Simulation summary

ordered Sr0.5Ca0.5MoO4 (I-4, tetragonal) was studied in r2SCAN, where its D_calc equals 4.490 g/cm³, its average nearest-neighbor distance equals 1.898 Å, its a-axis lattice constant equals 5.323 Å, its unit cell dimension c equals 11.68 Å, its average distance between Sr and its 8 nearest neighbours equals 2.559 Å and its average distance between Ca and its 8 nearest neighbours equals 2.497 Å.

Within PBEsol, La3BiAs2 (Immm, orthorhombic) is found to have a minimum optical phonon frequency ω_min at the Γ point (imaginary modes negative) of 63.37 cm^-1.

Within HSE06+BSE, HgWO4 (C2/c) is found to have a lowest direct exciton binding energy of 0.722 eV, an optical gap (lowest bright exciton) of 3.396 eV and a refractive index at λ = 589 nm from the Bethe–Salpeter equation of 2.312.

Mg6CoIn2 (P-62m, hexagonal) was studied in r2SCAN, where its absolute value of the nuclear quadrupole coupling constant of indium equals 206 MHz and its highest ν_NQR(In) equals 34.3 MHz.